First-principles data

Within DFT (r2SCAN), wurtzite AlAs (space group #186) is found to have a unit cell volume (4 atoms) of 91.48 Å³ and a volume per atom of 22.87 Å³.